First-principles data

Q: What does r²SCAN+rVV10 give for CH<sub>3</sub>NdO<sub>7</sub>S (#76)?
A: The E<sub>f</sub> is -1.81 eV per atom.

Task: estimate the r²SCAN-L result for the Ag-Cu-Ni-Sn compound Ag<sub>2</sub>Cu<sub>3</sub>NiSn<sub>2</sub> (#6) (remark: doubtful: it includes the strain energy of another functional's geometry).
Answer: E<sub>f</sub> 0.08 eV per atom

Task: estimate the r²SCAN+rVV10 result for Na2In2GeS6 (Cc).
Answer: E<sub>f</sub> -0.92 eV per atom

Q: What does PBEsol+D3(BJ) give for the magnesium cadmium tin phosphide MgCdSn<sub>2</sub>P<sub>4</sub> (#82) (remark: doubtful: it includes the strain energy of another functional's geometry)?
A: The E<sub>f</sub> is -0.14 eV per atom.

Q: What does HSE06, corrected for spin-orbit coupling give for kagome Fe3Sn2 (R-3m)?
A: The E<sub>f</sub> is 0.00 eV per atom.

Task: estimate the DFT (r2SCAN) result for the barium lanthanum oxide BaLa<sub>2</sub>O<sub>2</sub> (#139).
Answer: E<sub>f</sub> -2.43 eV per atom

Q: What does HSE06+D3 give for the zinc telluride ZnTe (#181)?
A: The E<sub>f</sub> is -0.42 eV per atom.
As measured, ZnTe (F-43m) has a formation enthalpy of -117.57 kJ/mol.

Q: What does r²SCAN+rVV10 give for the yttrium rhodium sulfide YRhS<sub>3</sub> (#62)?
A: The E<sub>f</sub> is -1.50 eV per atom.

Task: estimate the r²SCAN+D4 result for the cesium potassium silver antimonide Cs<sub>3</sub>K<sub>2</sub>AgSb<sub>2</sub> (#166).
Answer: E<sub>f</sub> -0.53 eV per atom

Task: estimate the DFT (r2SCAN) result for the V-Mn-Ir compound VMn<sub>3</sub>Ir<sub>4</sub> (#47).
Answer: E<sub>f</sub> -0.49 eV per atom

Task: estimate the DFT (r2SCAN) result for the Rb-Sn compound RbSn (#142).
Answer: E<sub>f</sub> -0.37 eV per atom

Task: estimate the rev-vdW-DF2 result for the cesium mercury selenide Cs<sub>2</sub>HgSe<sub>2</sub> (#55).
Answer: E<sub>f</sub> -0.90 eV per atom